Computed values

r2SCAN+rVV10 predicts that Ba₂BiInSe₅ [Cmc2₁] (at 300 K) has a 100 × F_cubic/F_harmonic at classical thermal displacements of 22, a four-phonon percentage of the total scattering rate of heat-carrying phonons of 8 and a Wigner coherence term as a percentage of total κ_L of 11.

r2SCAN with HSE06 band edges gives Va(O) in zircon-type YAsO₄ (remark: further charges may be stable) an emission FWHM at 300 K for electron capture in charge state +1 of 0.71 eV.

r2SCAN shifted to the HSE06 gap + SOC gives LiPb₂BrCl₄ [C2/m] a refractive index at 589 nm at 24° to the c axis of 2.18, a RI at 589 nm (along b) of 2.41 and a refractive index at 589 nm for light polarized at 47° to a of 2.43.

HSE gives zinc-blende InP [F-43m] a computed minimum direct band gap of 1.395 eV. Experiment gives it a band gap of 1.35 eV (sphalerite, at Γ).

r2SCAN+U gives FeRhSbO₆ [P-31c] a modulus of rigidity of 87.1 GPa, an E of 227 GPa, a Poisson's coefficient ν of 0.30, a ρ of 6.39 g/cc, a bulk modulus B of 184 GPa and an elastic anisotropy index Aᵁ of 0.30.

r2SCAN+rVV10 gives USbSe₄ [C2/m] a 6d orbital population per U atom (occupied states) of 2.6, a 5f orbital population per U atom (occupied states) of 2.8, a U 5f-band center vs. VBM (occupied states) of -1.02 eV, a 5s orbital population per Sb atom (occupied states) of 1.9, a Sb 5s-band center vs. VBM (occupied states) of -8.00 eV and a 5p orbital population per Sb atom (occupied states) of 2.3.

r²SCAN predicts that NiSn₂ [Fm-3m] has a formation energy from the elements of -0.13 eV/atom.

r²SCAN gives Li₂PuN₂ [P-3m1] a DOS(E_F) of 0.15 per eV per atom.

r2SCAN+rVV10 predicts that Ag₃ThBr₂Cl₆ [C2/m] has a mean Ag Bader volume of 18.5 Å^3, a mean Th Bader volume of 19.9 Å^3, a mean Br Bader volume of 32.8 Å^3 and a mean Cl Bader volume of 29.3 Å^3.

r²SCAN predicts that Ba₂Sr₂MnFeTaWO₁₂ [Cc] has a maximum altermagnetic splitting ΔE_max of 0.40 eV, an average altermagnetic spin splitting of 0.121 eV and an altermagnetic (AM) stabilisation energy ΔE = min(E_non-AM) − min(E_AM) of 20.3 meV per magnetic atom.

r2SCAN+rVV10 gives monoclinic InSe a ρ of 6.04 g/cc, an E_compound − E_competing phases of 14 meV per atom and a cohesive energy of 3.31 eV/atom. In the lab, InSe (phase not stated) shows a density of 5.55 g/cm³.

r²SCAN gives LaB₂C [Pbam] a 5d orbital population per La atom (occupied states) of 1.9, a centroid of the occupied La 5d PDOS (E_F = 0) of -3.37 eV, a 4f orbital population per La atom (occupied states) of 0.2, a centroid of the occupied La 4f PDOS (E_F = 0) of -2.16 eV, a 2p orbital population per B atom (occupied states) of 2.3 and a centroid of the occupied B 2p PDOS (E_F = 0) of -4.53 eV.

r²SCAN gives Ni₇Pd [Fm-3m] a site-projected magnetic moment of Pd of 0.30 μB.

r2SCAN+rVV10 and r2SCAN gives ordered Cs₀.₅Li₀.₅Br [P4/nmm] an electron polaron coupling constant α of 3.15, an electron polaron binding energy of 74 meV, a m*_pol (electron) of 0.70 m₀ and an effective longitudinal optical phonon frequency of 23 meV.

r²SCAN gives NaNp2F9 [Pnma] a magnetic moment of 0.50 μB per atom.

r²SCAN gives Lu₂Mo₂C₃ [C2/m] a modulus of rigidity of 94.9 GPa, an E of 241 GPa, a Poisson's coefficient ν of 0.27, a ρ of 9.78 g/cc, a bulk modulus B of 172 GPa and an elastic anisotropy index Aᵁ of 0.21.

r²SCAN gives ZrVAl [P4mm] a DOS(E_F) of 0.60 per eV per atom.

r²SCAN predicts that YZrGa [I4/mmm] has a mean combined spin moment of each Y atom and the polarization it induces of 0.20 μB and a mean combined spin moment of each Zr atom and the polarization it induces of 0.21 μB.

r2SCAN with HSE06 band edges predicts that Asᵢ in rooseveltite (BiAsO₄) (in the growth that favours it most) has a formation energy (E_F = E_g/2) of 2.17 eV.

r2SCAN+rVV10 with HSE06 band edges predicts that C2/m Pt3Si(10-1) on F-43m ZnS(110) (remark: this method failed a lab check: a barrier's change between two metals on one substrate) has a Φ_Bn of 1.85 eV and a Φ_Bp of 1.55 eV.

r²SCAN predicts that ThMnSi [P4/nmm] has a formation energy from the elements of -0.56 eV/atom.

r²SCAN predicts that Zr₃Ir₂PtZn₃ [P-62m] has a Drude plasma frequency of 3.86 eV, a v_F,rms of 3.67 ×10⁵ m/s, a product of electrical resistivity ρ and carrier mean free path λ of 13.5 ×10⁻¹⁶ Ω m², an ω_p,min of 3.12 eV, a highest plasma frequency ω_p in any direction of 5.02 eV and a resistivity × MFP along the best axis of 8.27 ×10⁻¹⁶ Ω m².

r²SCAN predicts that Tb₂FeGa₈ [P4/mmm] has a mean Tb Bader volume of 16.5 Å^3, a mean Fe Bader volume of 13.6 Å^3 and a mean Ga Bader volume of 18.9 Å^3.

r2SCAN + SOC predicts that Li₂Hg(HF₂)F₄ [C2/m] has a Hg orbital moment for magnetization along [0.57 0 1] of 0.064 μB and a Hg orbital moment for magnetization along the b axis of 0.064 μB.